melt-quenched amorphous Si0.3333O0.6667, S(Si) defect, mean over sites, Fermi level at the valence band's top, against orthorhombic S8 and Si by r2SCAN (remark: the same calculation in HSE06 failed its lab check; a learned potential made the glass) → formation energy E^f[X^q] at q = +2 5.07 eV, formation energy E^f[X^q] at q = +1 7.01 eV, formation energy E^f[X^q] at q = 0 8.29 eV, formation energy E^f[X^q] at q = -1 12.91 eV
melt-quenched amorphous Zn0.2Sn0.2O0.6, Cl(O) defect, mean over sites, Fermi level at the valence band's top, against Cl2 molecules and O2 molecules by r2SCAN (remark: the same calculation in HSE06 failed its lab check; a learned potential made the glass) → formation energy E^f[X^q] at q = +1 0.26 eV, formation energy E^f[X^q] at q = -1 4.12 eV
melt-quenched amorphous Hf0.1818Si0.1818N0.1818O0.4545, Cl(O) defect, mean over sites, Fermi level at the valence band's top, against Cl2 molecules and O2 molecules by r2SCAN (remark: the same calculation in HSE06 failed its lab check in oxides; a learned potential made the glass) → formation energy E^f[X^q] at q = +1 1.62 eV, formation energy E^f[X^q] at q = 0 4.36 eV, formation energy E^f[X^q] at q = -1 6.43 eV